Simulation summary

Compound	Symmetry	Functional	Remark	Result
Li₈Ti₁₈N₂₇	P3̄1m	r2SCAN	-	volume 9.8 Å³/atom
a-Si27.4Y4.1Al3.7Mg2.2O50N12.5	-	r2SCAN+rVV10	a learned potential made the glass	harmonic heat capacity (500 K) 0.880 J/(g K); harmonic heat capacity (600 K) 0.935 J/(g K)